crystal; symmetry; method; remark; result
RuCoAg2Al6; P3m1, #156; GGA-PBEsol; -; unit-cell volume (Z = 1) 156.9 Å³
Ta2CAl; R-3m, #166; PET-OMat-S (machine-learned potential); -; "unit-cell volume (hexagonal axes, 12 atoms) 177.1 Å³; volume per atom 14.75 Å³"
TiBr3Cl; C2, #5; r2SCAN+D3(BJ); -; "unit-cell volume 565.1 Å³; number of atoms in the cell 20; volume per atom 28.25 Å³"
CdI2-type CoBr2; -; HSE06+D3; D3 may have made this false; "unit-cell volume 71.73 Å³; number of formula units Z 1"